DFT results

Task: estimate the r2SCAN+rVV10 shifted to the HSE06 gap result for Cu3NbTe2Se2 in Cmm2, #35.
Answer: long-wavelength refractive index 2.96, ε_inf 8.76, index of refraction at 589 nm 3.51, optical anisotropy Δn in the long-wavelength limit 0.139, 589 nm birefringence 0.230 and photon energy at which the direct absorption coefficient reaches 1 μm⁻¹ 2.34 eV

Task: estimate the r2SCAN+rVV10 result for C7H12ClCuN5O6 in P-1, #2.
Answer: E above hull 198 meV/atom, E_coh per atom 4.52 eV atom⁻¹ and crystallographic density Dx 2.00 g cm⁻³